[r2SCAN+rVV10 shifted to the HSE06 gap] K2Pb2S3 in #199: α_dir(589 nm) = 0.00 per μm, limiting efficiency of a 0.5-micrometre-thick solar cell based on the direct absorption spectrum = 16.6 %
[LDA] Ga2Al2PSb2As in #5: formation enthalpy = -0.30 eV atom⁻¹
[PBEsol] LiTcF6 in Fm-3m: compression modulus = 33 GPa
[r2SCAN+rVV10] C16H30Si2 in #2: me* (DOS) = 15 m_e, conduction-band effective DOS at 300 K = 1.5e+21 cm⁻³, spacing of the two lowest CBs = 0.52 eV, hole mass = 5.6 m_e, mdh* = 4.9 m_e, effective density of states at the valence band edge at 300 K = 2.7e+20 cm⁻³
[r2SCAN] La2MgCu4Zn3 in #115: Vzz(La) = 2.13 ×10²¹ V/m², asymmetry parameter of the electric field gradient at La = 0.33, size of the La NMR quadrupolar coupling CQ = 10.6 MHz, frequency of the uppermost La NQR line = 2.25 MHz, Vzz(Mg) = -0.37 ×10²¹ V/m², asymmetry parameter of the electric field gradient at Mg = 0.00
[r2SCAN] ScNbPt6 in #123: real part ε1 of the complex permittivity for 633 nm light = 24, imaginary part of the relative permittivity at 633 nm = 40
[PET-OMat-S (machine-learned potential)] Mn2Fe3Co3 in #166 (remark: without LO-TO splitting): highest phonon wavenumber at q = 0 (without LO–TO splitting) = 290 1/cm
[HSE06] ScPTe in #59: calculated band gap with SOC = 0.00 eV
[HSE06] C44H28LiN4 in #2: calculated min. direct gap = 1.05 eV
[r2SCAN] HfNbMn in #74: density of states at the Fermi level = 0.60 per eV per atom
[r2SCAN] Rh2FeGe in #139: relative change in magnetic moment per unit volumetric strain, (dM/M)/(dV/V) = 0.31, K = 221 GPa
[r2SCAN] Sc3Pt3Zn2 in P63/mcm: intensity reflection coefficient at 450 nm = 43 %, intensity reflection coefficient at 550 nm = 55 %, intensity reflection coefficient at 633 nm = 60 %, intensity reflection coefficient at 650 nm = 62 %
[r2SCAN] MgAu2 in Cmcm: density of states at the Fermi level = 0.25 per eV per atom
[r2SCAN] V2CAs MAX phase: mean on-site force constant Φii of V = 219 N/m, mean on-site force constant Φii of C = 249 N/m, mean on-site force constant Φii of As = 191 N/m
[r2SCAN] Ti3Co2In3 in #189: relative change in magnetic moment per unit volumetric strain, (dM/M)/(dV/V) = 2.06, K = 121 GPa
[r2SCAN+U+rVV10] Co2B6O9F3(NO3) in #1: D_calc = 3.12 g/cc, signed distance to the hull of all other phases (positive above) = 39 meV atom⁻¹